Calculated properties

## Cr3C [Pnma], neutral C vacancy, C-rich
r2SCAN meta-GGA results
formation enthalpy: 2.02 eV